- actinium aluminum selenide (Ac₃AlSe₆) (#36): DD-RSH-CAM calculated DD-RSH-CAM band gap 3.28 eV